Simulation summary

Crystal	Symmetry	Theory	Result
Co2As	P4/nmm	DFT (PBEsol)	conventional cell volume (6 atoms) 70.53 Å³
rock-salt ZrN	Fm-3m	r2SCAN meta-GGA	conventional cell volume (Z = 4) 96.45 Å³
TiSiC2	P3m1, no. 156	r2SCAN meta-GGA	conventional cell volume (8 atoms) 93.58 Å³
Nb2Ta	P4/mmm, no. 123	HSE06 hybrid DFT	conventional cell volume 107.6 Å³; number of formula units Z 2; volume per atom 17.94 Å³
Hf4TiVN4	Cm	HSE06 hybrid DFT	conventional cell volume (Z = 2) 253.8 Å³
ZnTi2Ge3	Amm2, no. 38	DFT (PBEsol)	conventional cell volume (12 atoms) 184.1 Å³
InLaPo2	Amm2, no. 38	r2SCAN meta-GGA	conventional cell volume 270.3 Å³; number of atoms in the cell 8; volume per atom 33.78 Å³
SrCaSi	F-43m	r2SCAN meta-GGA	conventional cell volume 405.4 Å³; number of formula units Z 4; volume per atom 33.78 Å³